Q: What does r2SCAN+rVV10 give for Rb2Na3InI6 (space group C2/m)?
A: The In NQCC (absolute value) is 22.5 MHz and the maximum indium nuclear quadrupole resonance (NQR) frequency is 3.75 MHz.

Q: What does r2SCAN give for Mg3RuPd2Ga3 (space group P-62m)?
A: The Ru NQCC (absolute value) is 5.62 MHz, the maximum ruthenium nuclear quadrupole resonance (NQR) frequency is 1.69 MHz, the principal component of the electric field gradient at the palladium site is 0.32 ×10²¹ V/m², the EFG asymmetry (Pd) is 0.00, the Pd NQCC (absolute value) is 5.04 MHz and the maximum palladium nuclear quadrupole resonance (NQR) frequency is 1.51 MHz.

Q: What does r2SCAN give for LaRuPN (space group P4/nmm)?
A: The N NQCC (absolute value) is 0.518 MHz and the maximum nitrogen nuclear quadrupole resonance (NQR) frequency is 0.388 MHz.

Task: estimate the r2SCAN result for Ni3Cu2Zn2 (space group C2/m).
Answer: Zn NQCC (absolute value) 4.48 MHz and maximum zinc nuclear quadrupole resonance (NQR) frequency 1.34 MHz

Task: estimate the r2SCAN result for Sc2ZrNiAu2Al3 (space group Amm2).
Answer: Zr NQCC (absolute value) 10.5 MHz, maximum zirconium nuclear quadrupole resonance (NQR) frequency 2.78 MHz, principal component of the electric field gradient at the nickel site -1.81 ×10²¹ V/m², EFG asymmetry (Ni) 0.48, Ni NQCC (absolute value) 7.07 MHz and maximum nickel nuclear quadrupole resonance (NQR) frequency 3.67 MHz

Q: What does r2SCAN give for CaMnRhAs2 (space group I-4m2)?
A: The As NQCC (absolute value) is 92.9 MHz and the maximum arsenic nuclear quadrupole resonance (NQR) frequency is 48.2 MHz.

Q: What does r2SCAN+rVV10 give for Na3Sc3UTe8 (space group R-3m)?
A: The Sc NQCC (absolute value) is 2.78 MHz and the maximum scandium nuclear quadrupole resonance (NQR) frequency is 0.594 MHz.

Task: estimate the r2SCAN+rVV10 result for BaSr2MgSe4 (space group Cmcm).
Answer: Sr NQCC (absolute value) 18.5 MHz, maximum strontium nuclear quadrupole resonance (NQR) frequency 3.08 MHz, principal component of the electric field gradient at the magnesium site 0.27 ×10²¹ V/m², EFG asymmetry (Mg) 0.88, Mg NQCC (absolute value) 1.28 MHz and maximum magnesium nuclear quadrupole resonance (NQR) frequency 0.345 MHz

Task: estimate the r2SCAN+rVV10 result for Rb2BaHg2Se4 (space group C2/m).
Answer: Ba NQCC (absolute value) 53.2 MHz and maximum barium nuclear quadrupole resonance (NQR) frequency 26.7 MHz

Task: estimate the r2SCAN result for ScHf2Rh5 (space group Pbam).
Answer: Hf NQCC (absolute value) 198 MHz and maximum hafnium nuclear quadrupole resonance (NQR) frequency 40.8 MHz

Q: What does r2SCAN+rVV10 give for CsRbSiTe3 (space group C2/m)?
A: The Rb NQCC (absolute value) is 7.13 MHz, the maximum rubidium nuclear quadrupole resonance (NQR) frequency is 3.58 MHz, the principal component of the electric field gradient at the silicon site is -2.64 ×10²¹ V/m² and the EFG asymmetry (Si) is 0.72.

Q: What does r2SCAN give for ZrTi2NiPd3As4 (space group Pm)?
A: The Ni NQCC (absolute value) is 14.7 MHz and the maximum nickel nuclear quadrupole resonance (NQR) frequency is 7.39 MHz.

Task: estimate the r2SCAN result for HfZrAu (space group I4mm).
Answer: Zr NQCC (absolute value) 0.900 MHz and maximum zirconium nuclear quadrupole resonance (NQR) frequency 0.270 MHz

Task: estimate the r2SCAN result for BaPdPtO6 (space group P312).
Answer: O NQCC (absolute value) 6.35 MHz and maximum oxygen nuclear quadrupole resonance (NQR) frequency 1.81 MHz

Task: estimate the r2SCAN+U result for SrLaFeRuO6 (space group Pc).
Answer: La NQCC (absolute value) 51.6 MHz, maximum lanthanum nuclear quadrupole resonance (NQR) frequency 10.7 MHz, principal component of the electric field gradient at the iron site 2.69 ×10²¹ V/m², EFG asymmetry (Fe) 0.14, principal component of the electric field gradient at the ruthenium site 12.3 ×10²¹ V/m² and EFG asymmetry (Ru) 0.17

Q: What does r2SCAN+rVV10 give for La4BiAs2 (space group Cmcm)?
A: The As NQCC (absolute value) is 10.7 MHz and the maximum arsenic nuclear quadrupole resonance (NQR) frequency is 5.68 MHz.

Q: What does r2SCAN+rVV10 give for BaSrRhGa (space group R3m)?
A: The Ga NQCC (absolute value) is 39.7 MHz and the maximum gallium nuclear quadrupole resonance (NQR) frequency is 19.8 MHz.

Task: estimate the r2SCAN result for KClO2 (potassium chlorite) (space group Cmcm).
Answer: Cl NQCC (absolute value) 99.4 MHz, maximum chlorine nuclear quadrupole resonance (NQR) frequency 51.6 MHz, principal component of the electric field gradient at the oxygen site 24.5 ×10²¹ V/m², EFG asymmetry (O) 0.39, O NQCC (absolute value) 15.2 MHz and maximum oxygen nuclear quadrupole resonance (NQR) frequency 4.43 MHz

Q: What does r2SCAN give for Y3NS2 (space group Immm)?
A: The S NQCC (absolute value) is 2.17 MHz and the maximum sulfur nuclear quadrupole resonance (NQR) frequency is 1.10 MHz.

Task: estimate the r2SCAN result for gamma-titanium monohydride (space group P42/mmc).
Answer: H NQCC (absolute value) 0.0087 MHz and maximum hydrogen nuclear quadrupole resonance (NQR) frequency 0.0065 MHz

Task: estimate the r2SCAN+U result for Rb2NaMnF6 (space group I4/mmm).
Answer: Na NQCC (absolute value) 1.97 MHz, maximum sodium nuclear quadrupole resonance (NQR) frequency 0.983 MHz, principal component of the electric field gradient at the manganese site -8.94 ×10²¹ V/m², EFG asymmetry (Mn) 0.00, Mn NQCC (absolute value) 71.3 MHz and maximum manganese nuclear quadrupole resonance (NQR) frequency 21.4 MHz

Task: estimate the r2SCAN+rVV10 result for C10H26Cl2MgN6O8 (space group P-1).
Answer: Cl NQCC (absolute value) 4.09 MHz and maximum chlorine nuclear quadrupole resonance (NQR) frequency 2.29 MHz

Task: estimate the r2SCAN result for Pb4Hf2Sb2O13 (space group Imm2).
Answer: Sb NQCC (absolute value) 103 MHz and maximum antimony nuclear quadrupole resonance (NQR) frequency 30.8 MHz

Q: What does r2SCAN give for LaInTeO6 (space group P312)?
A: The O NQCC (absolute value) is 6.29 MHz and the maximum oxygen nuclear quadrupole resonance (NQR) frequency is 1.77 MHz.